| formula | theory | unit cell volume [Å³] | number of atoms in the cell |
|---|---|---|---|
| alpha-Ta | LAK | 38.01 | 2 |